Calculated properties

With r2SCAN+rVV10, we obtain for orthorhombic strontium pyroniobate (010) with a silica(100) [I-42d] overlayer a shortest distance across the interface of 1.68 Å.
With HSE06, we obtain for Pd2CuKF8 (P-1) a calculated minimum vertical gap between the valence and conduction bands of 1.96 eV.